We ran r2SCAN+U, quasi-harmonic to first order, at constant pressure, with the electrons' part, if any on Fe9O10 (P-1) and found that its isobaric heat capacity Cp at 300 K from r2SCAN with a Hubbard U correction is 397 J/(mol K).
When apatite-type Ca5P3O12Br is calculated with r2SCAN meta-GGA, the vibrational entropy S_vib at T = 50 K is 29 J/(mol K), the vibrational entropy S_vib at T = 100 K is 109 J/(mol K), the vibrational entropy S_vib at T = 200 K is 275 J/(mol K), the vibrational entropy S_vib at T = 298 K is 410 J/(mol K), the vibrational entropy S_vib at T = 600 K is 706 J/(mol K) and the vibrational entropy S_vib at T = 1000 K is 953 J/(mol K).
We ran r2SCAN meta-GGA on Li2Cs2GeO4 (P-1) and found that its heat capacity at 50 K and constant volume is 52.2 J/(mol K), its heat capacity at 100 K and constant volume is 92.7 J/(mol K), its heat capacity at 200 K and constant volume is 147.6 J/(mol K), its heat capacity at 298 K and constant volume is 178.2 J/(mol K), its heat capacity at 600 K and constant volume is 209.7 J/(mol K) and its heat capacity at 1000 K and constant volume is 218.7 J/(mol K).
When NiSr4 (Pm-3m) is calculated with r2SCAN meta-GGA, the formation energy relative to the convex hull is 62 meV atom⁻¹, the cohesive energy is 2.32 eV/atom, the DOS at EF is 0.69 per eV per atom, the bare Sommerfeld coefficient is 8.10 mJ/(mol K²) and the density ρ is 3.12 g/cc.
We ran r2SCAN meta-GGA on Ag2Au8Sn (C2/m) and found that its formation energy relative to the convex hull is 35 meV atom⁻¹, its cohesive energy is 3.34 eV/atom, its DOS at EF is 0.27 per eV per atom, its bare Sommerfeld coefficient is 7.0 mJ/(mol K²), its density ρ is 16.05 g/cc and its DFT+SOC formation energy is -0.026 eV/atom.
When ordered V2Ge0.5Si0.5N (P-6m2) is calculated with r2SCAN meta-GGA, the formation energy relative to the convex hull is 111 meV atom⁻¹, the cohesive energy is 5.42 eV/atom, the DOS at EF is 0.48 per eV per atom, the bare Sommerfeld coefficient is 4.52 mJ/(mol K²) and the density ρ is 5.96 g/cc.
We ran r2SCAN meta-GGA on holmium nickel borocarbide (HoNi2B2C) (I4/mmm) and found that its formation energy relative to the convex hull is 0.0 meV atom⁻¹, its DOS at EF is 0.54 per eV per atom, its bare Sommerfeld coefficient is 7.68 mJ/(mol K²) and its density ρ is 8.23 g/cc.
When Ti3Ge (Pm-3n) is calculated with PBEsol+DMFT, the Sommerfeld parameter γ is 17.504 mJ/(mol K²).
Experimentally, unstrained MnSi (P213) has a Sommerfeld coefficient of 36 mJ/(mol K²) (from C/T extrapolated to 0 K). When B20 manganese monosilicide (MnSi) ((110)-plane biaxial strain: +1%, cell clamped out of plane) is calculated with PBEsol+DMFT, the Sommerfeld parameter γ is 11.836 mJ/(mol K²).
When Sm2Rh6BC (Fm-3m) is calculated with PBEsol+DMFT, the Sommerfeld parameter γ is 18.47 mJ/(mol K²).
We ran r2SCAN meta-GGA on HfNb3Mo2 (P4/mmm) and found that its formation energy relative to the convex hull is 42 meV atom⁻¹, its cohesive energy is 6.21 eV/atom, its DOS at EF is 1.07 per eV per atom, its bare Sommerfeld coefficient is 15.12 mJ/(mol K²), its density ρ is 10.13 g/cc and its DFT+SOC formation energy is -0.059 eV/atom.
When CaSnO3 (Pnma) is measured, the standard entropy is 83.7 J/(mol K) (298 K). When post-perovskite calcium tin oxide (CaSnO3) is calculated with PET-OMAD-S (machine-learned potential), the lowest ω_opt(Γ) (< 0 if imaginary) is 87.36 cm-1, the average linear thermal expansion coefficient at 300 K is 9.434 ppm/K, the Grüneisen parameter at 300 K is 1.434, the isobaric heat capacity Cp at T = 300 K is 100.70 J/(mol K) and the S at 298.15 K is 97.75 J/(mol K).
We ran r2SCAN+rVV10, harmonic, at constant volume on Ag2HgGeS4 (Pc) and found that its r2SCAN harmonic phonon heat capacity at 298 K is 184.0 J/(mol K).
When theta-copper dialuminide (CuAl2) (I4/mcm) is calculated with r2SCAN meta-GGA, the vibrational entropy S_vib at T = 50 K is 4.2 J/(mol K), the vibrational entropy S_vib at T = 100 K is 20.7 J/(mol K), the vibrational entropy S_vib at T = 200 K is 55.8 J/(mol K), the vibrational entropy S_vib at T = 298 K is 81.9 J/(mol K), the vibrational entropy S_vib at T = 600 K is 131.7 J/(mol K) and the vibrational entropy S_vib at T = 1000 K is 169.5 J/(mol K).
When Pd2Nb4Ta5 (C2/m) is calculated with r2SCAN meta-GGA, the formation energy relative to the convex hull is 53 meV atom⁻¹, the cohesive energy is 6.81 eV/atom, the DOS at EF is 0.74 per eV per atom, the bare Sommerfeld coefficient is 19.1 mJ/(mol K²), the density ρ is 12.87 g/cc and the DFT+SOC formation energy is -0.108 eV/atom.
When CrNbB4 (P6/mmm) is calculated with r2SCAN meta-GGA, the formation energy relative to the convex hull is 0.0 meV atom⁻¹, the cohesive energy is 6.36 eV/atom, the DOS at EF is 0.24 per eV per atom, the bare Sommerfeld coefficient is 3.42 mJ/(mol K²) and the density ρ is 6.04 g/cc.
When Pt2RuV (P4/mmm) is calculated with r2SCAN meta-GGA, the formation energy relative to the convex hull is 28 meV atom⁻¹, the cohesive energy is 6.02 eV/atom, the DOS at EF is 0.69 per eV per atom, the bare Sommerfeld coefficient is 6.52 mJ/(mol K²), the density ρ is 15.82 g/cc and the DFT+SOC formation energy is -0.431 eV/atom.
When C14 Laves phase ScTc2 (P63/mmc) is calculated with r2SCAN meta-GGA, the formation energy relative to the convex hull is 0.0 meV atom⁻¹, the cohesive energy is 5.84 eV/atom, the DOS at EF is 1.04 per eV per atom, the bare Sommerfeld coefficient is 7.38 mJ/(mol K²) and the density ρ is 7.95 g/cc.
We ran r2SCAN+rVV10 on amorphous N0.3766Si0.3636H0.2597 (2.3 g/cc) (remark: a learned potential made the glass) and found that its lattice vibrational entropy at 300 K is 1.158 k_B per atom and its zero-point energy is 138 meV atom⁻¹.
We ran r2SCAN meta-GGA on YSc2HfAs4 (P2/m) and found that its formation energy relative to the convex hull is 21 meV atom⁻¹, its cohesive energy is 5.28 eV/atom, its DOS at EF is 0.22 per eV per atom, its bare Sommerfeld coefficient is 4.16 mJ/(mol K²), its density ρ is 6.44 g/cc and its DFT+SOC formation energy is -1.530 eV/atom.
We ran r2SCAN meta-GGA on Zr2Pd3Au2 (C2/m) and found that its formation energy relative to the convex hull is 18 meV atom⁻¹, its cohesive energy is 5.12 eV/atom, its DOS at EF is 0.38 per eV per atom, its bare Sommerfeld coefficient is 6.23 mJ/(mol K²), its density ρ is 12.39 g/cc and its DFT+SOC formation energy is -0.769 eV/atom.
We ran PBEsol+DMFT on SnAuCo2 (P4/mmm) (biaxially strained by -2% in the (100) plane) and found that its Sommerfeld parameter γ is 32.140 mJ/(mol K²).
When ordered La3Mg1.5Zn0.5 (P21/m) is calculated with r2SCAN meta-GGA, the formation energy relative to the convex hull is 34 meV atom⁻¹, the cohesive energy is 3.14 eV/atom, the DOS at EF is 1.00 per eV per atom, the bare Sommerfeld coefficient is 11.80 mJ/(mol K²) and the density ρ is 5.15 g/cc.
We ran r2SCAN+rVV10 on La5BaSb6 (C2/m) and found that its formation energy relative to the convex hull is 56 meV atom⁻¹, its cohesive energy is 4.76 eV/atom, its DOS at EF is 0.48 per eV per atom, its bare Sommerfeld coefficient is 13.4 mJ/(mol K²), its density ρ is 6.00 g/cc and its DFT+SOC formation energy is -1.426 eV/atom.
We ran r2SCAN meta-GGA on GaPtScY (Amm2) and found that its formation energy relative to the convex hull is 72 meV atom⁻¹, its cohesive energy is 5.14 eV/atom, its DOS at EF is 0.69 per eV per atom, its bare Sommerfeld coefficient is 6.52 mJ/(mol K²), its density ρ is 7.91 g/cc and its DFT+SOC formation energy is -0.970 eV/atom.
When SnAu3Mg2 (P4/mmm) is calculated with r2SCAN meta-GGA, the formation energy relative to the convex hull is 81 meV atom⁻¹, the cohesive energy is 3.22 eV/atom, the DOS at EF is 0.24 per eV per atom, the bare Sommerfeld coefficient is 3.36 mJ/(mol K²), the density ρ is 11.14 g/cc and the DFT+SOC formation energy is -0.397 eV/atom.
When GaPtMo (Cmmm) (+2% [100] uniaxial strain) is calculated with PBEsol+DMFT, the Sommerfeld parameter γ is 4.854 mJ/(mol K²).
When Yb2Sn (P63/mmc) is calculated with r2SCAN meta-GGA, the vibrational entropy S_vib at T = 50 K is 33.0 J/(mol K), the vibrational entropy S_vib at T = 100 K is 73.2 J/(mol K), the vibrational entropy S_vib at T = 200 K is 121.5 J/(mol K), the vibrational entropy S_vib at T = 298 K is 150.6 J/(mol K), the vibrational entropy S_vib at T = 600 K is 202.5 J/(mol K) and the vibrational entropy S_vib at T = 1000 K is 240.6 J/(mol K).
When Co3Ni3In2 (Fmmm) is calculated with PBEsol+DMFT, the Sommerfeld parameter γ is 182.80 mJ/(mol K²).
When Ga3Rh4MgSr2 (P-4m2) is calculated with r2SCAN meta-GGA, the formation energy relative to the convex hull is 50 meV atom⁻¹, the cohesive energy is 4.22 eV/atom, the DOS at EF is 0.34 per eV per atom, the bare Sommerfeld coefficient is 7.9 mJ/(mol K²) and the density ρ is 7.07 g/cc.
We ran r2SCAN meta-GGA on In4AgLa5 (P4/mmm) and found that its formation energy relative to the convex hull is 20 meV atom⁻¹, its cohesive energy is 3.78 eV/atom, its DOS at EF is 0.60 per eV per atom, its bare Sommerfeld coefficient is 14.1 mJ/(mol K²) and its density ρ is 6.92 g/cc.
We ran r2SCAN meta-GGA on ordered Hf0.25Ti0.75Zn2 (P3m1) and found that its formation energy relative to the convex hull is 0.0 meV atom⁻¹, its cohesive energy is 2.98 eV/atom, its DOS at EF is 0.47 per eV per atom, its bare Sommerfeld coefficient is 3.36 mJ/(mol K²), its density ρ is 7.74 g/cc and its DFT+SOC formation energy is -0.294 eV/atom.